Simulation summary

compound	symmetry	system	method	phonon-limited resistivity at 77 K by Ziman's formula in r2SCAN, with any correction for spin-orbit coupling [μΩ cm]
Hf2GaN	P63/mmc	-	the Boltzmann equation for a metal (r²SCAN, scaled by Ziman's formula, with PBEsol's spin-orbit correction)	4.21
TiW7	R-3m	spin-orbit: if heavy	the Boltzmann equation for a metal (r²SCAN, scaled by Ziman's formula, with PBEsol's spin-orbit correction)	0.82
Sc5GeTe5	C2/m	-	the Boltzmann equation for a metal (r²SCAN, scaled by Ziman's formula, with PBEsol's spin-orbit correction)	5.57
YPt2In	P6_3/mmc	-	the Boltzmann equation for a metal (r²SCAN, scaled by Ziman's formula, with PBEsol's spin-orbit correction)	5.54